Q: What does r²SCAN give for the (111) surface of TaMo3 (space group P4/nmm)?
A: The surface energy is 3.23 J m⁻².

Task: estimate the r²SCAN result for AgScY (space group I4mm).
Answer: average interband contribution to Im(ε) in the 800–2500 nm range 27

Task: estimate the PET-OMAD-S (machine-learned potential) result for Al$_{2}$NP (space group Pmc2$_{1}$).
Answer: lowest Γ-point phonon frequency excluding acoustic modes (imaginary reported as negative) 121.4 cm-1, Tr(κ$_{L}$)/3 at 300 K 46.55 W/(m K) and mean κ$_{lat}$ of the monoisotopic crystal at T = 300 K 46.56 W/(m K)

Q: What does PET-MAD-S 1.6 (machine-learned potential) give for PbFrCO$_{3}$F (space group P$\bar{6}$m2) (remark: without LO-TO splitting)?
A: The highest phonon wavenumber at q = 0 (without LO–TO splitting) is 1399 cm-1.

Q: What does r2SCAN+rVV10 give for Mo$_{6}$CaTe$_{8}$ (space group R$\bar{3}$)?
A: The ω$_{p}$ is 1.07 eV, the Fermi velocity v$_{F}$ (rms) is 1.52 ×10⁵ m/s, the bulk resistivity × electron mean free path is 80.0 ×10⁻¹⁶ Ω m², the smallest intraband plasma frequency is 0.71 eV, the largest principal value of ω$_{p}$ is 1.21 eV and the best-axis ρλ is 67.4 ×10⁻¹⁶ Ω m².

Task: estimate the r2SCAN+rVV10 result for C$_{20}$H$_{14}$Cl$_{6}$Hg$_{3}$N$_{4}$ (space group P$\bar{1}$).
Answer: conduction-band density-of-states effective mass 3.3 m_0, conduction-band effective DOS at 300 K 1.5e+20 cm⁻³, energy distance from the lowest conduction band to the next 1.05 eV, m$_{h}$* 3.7 m_0, hole density-of-states effective mass 5.1 m_0 and effective valence band density of states (300 K) 2.9e+20 cm⁻³

Q: What does r²SCAN give for GaInS$_{3}$ (space group Cmc2$_{1}$)?
A: The powder d$_{eff}$ is 5.32 pm/V, the largest second-harmonic generation d coefficient for all-parallel polarisations is 6.46 pm/V and the Miller's ratio is 0.044 pm/V.

Q: What does r2SCAN+rVV10 give for ZnTl$_{2}$Br$_{4}$ (space group P2$_{1}$/m)?
A: The energy separation ΔE to the next valence band is 0.04 eV.

Q: What does r²SCAN give for MnLi$_{3}$NaN$_{3}$ (space group R$\bar{3}$)?
A: The calculated E$_{g}$ is 0.00 eV.

Q: What does r²SCAN give for Ta$_{3}$GeB (space group Cmcm)?
A: The ω$_{p}$ is 2.93 eV, the Fermi velocity v$_{F}$ (rms) is 4.47 ×10⁵ m/s, the bulk resistivity × electron mean free path is 27.0 ×10⁻¹⁶ Ω m², the smallest intraband plasma frequency is 2.78 eV, the largest principal value of ω$_{p}$ is 3.07 eV and the best-axis ρλ is 24.9 ×10⁻¹⁶ Ω m².

Q: What does HSE06 give for Nb$_{2}$AgF$_{12}$ (space group P$\bar{1}$)?
A: The calculated E$_{g}$ is 3.26 eV.

Q: What does r2SCAN+rVV10 give for a film of P2$_{1}$/m molybdenum ditelluride (001) on Im$\bar{3}$m tungsten (110)?
A: The interface separation energy is 1.64 J m⁻², the minimum distance across the interface d$_{min}$ is 2.69 angstrom and the Φ(MoTe$_{2}$) − Φ(W) is -0.317 eV.

Task: estimate the r2SCAN+rVV10 result for Cs₃Ce₂BiTe₆ (space group C2/m, #12).
Answer: electron effective mass m$_{e}$* along the b direction 36 m_0 and effective electron mass in the a direction 47 m_0

Task: estimate the r²SCAN result for the (10$\bar{1}$4) surface of Al$_{2}$CoFe$_{4}$ (space group R$\bar{3}$m).
Answer: surface energy 2.36 J m⁻²

Task: estimate the r²SCAN result for Al$_{3}$AgLa$_{3}$ (space group C2/m).
Answer: bulk elastic modulus 38 GPa

Task: estimate the r2SCAN+rVV10 result for a film of Fm$\bar{3}$m praseodymium dihydride (110) on Pnma Sr$_{2}$Sn (100) (remark: this method failed a lab check: work of separation).
Answer: interface separation energy 1.17 J m⁻²

Q: What does r2SCAN+U give for Zn2NiIrO6 (space group P21/c)?
A: The number of electrons in occupied 2p states per O atom is 5.1 and the normalized first moment of the occupied O 2p projected density of states about the VBM is -3.61 eV.

Q: What does r²SCAN give for CsCl-type CdGd (space group Pm$\bar{3}$m)?
A: The L* value is 78, the CIE 1976 a* coordinate is 0.00, the yellowness (b*) is 11 and the metric chroma C*$_{ab}$ is 11.

Q: What does r2SCAN with HSE06 band edges give for the point defect $\mathrm{O_{i}}$ in β-Al$_{2}$SrO$_{4}$ (space group P6$_{3}$) (remark: further charges may be stable)?
A: The number of unpaired spins in charge state 0 is 0.00, the number of unpaired spins in charge state -1 is 1 and the number of unpaired spins in charge state -2 is 0.00.

Task: estimate the r2SCAN+rVV10 result for monolayer Sb2Te3 on Ti(0001) (remark: the sheet didn't stay whole).
Answer: work per unit area to rigidly separate the interface 4.39 J m⁻², vertical distance between the monolayer and the surface 2.14 angstrom, contact work function 4.61 eV and vacuum level shift on adding the 2D layer -0.128 eV

Q: What does r2SCAN+SOC give for holes in β-K2Te2 (space group P63/mmc) (remark: The undoped crystal's own electrons and holes change the coefficient by 10 μV/K or more up to 10¹⁹ per cm³ at 900 K, and the second set's often at heavier doping and lower temperature too. Those values hang on the gap, and on giving electrons and holes the same relaxation time. r2SCAN usually makes a gap too narrow. HSE06 gives these bands a gap of 1.19 eV)?
A: The Seebeck coefficient (1e+18 cm⁻³ doping, 600 K) is 535 uV/K, the Seebeck coefficient (1e+19 cm⁻³ doping, 600 K) is 342 uV/K and the Seebeck coefficient (1e+20 cm⁻³ doping, 600 K) is 163 uV/K.

Task: estimate the HSE06 result for IrGaSrO$_{6}$ (space group P312).
Answer: magnitude of the largest Ir magnetic moment within atomic spheres 0.72 μ_B and magnitude of the largest O magnetic moment within atomic spheres 0.20 μ_B

Task: estimate the HSE06+D3 result for PtN2O2 (space group R-3m) (at 1 GPa) (remark: doubtful: two programs disagree under rVV10).
Answer: lattice parameter c 23.73 angstrom

Task: estimate the r²SCAN result for CeBa$_{2}$PoO$_{6}$ (space group R$\bar{3}$).
Answer: number of electrons in occupied 6p states per Po atom 1.7, normalized first moment of the occupied Po 6p projected density of states about the VBM -4.90 eV, number of electrons in occupied 2p states per O atom 5.0 and normalized first moment of the occupied O 2p projected density of states about the VBM -2.60 eV